First-principles data

ruthenium tetraphosphide (RuP4) (#20) was studied in PBE, where its density equals 4.76 g/cc, its energy relative to competing phases equals 32 meV atom⁻¹ and its crystal binding energy relative to isolated atoms equals 4.58 eV atom⁻¹. Experiment gives RuP4 (r (CdP4 type), P21/c) a density of 4.86 g/cm³ (298 K, X-ray density).

Cs2LiScF6 (#225) was studied in r²SCAN, where its theoretical direct band gap equals 7.42 eV.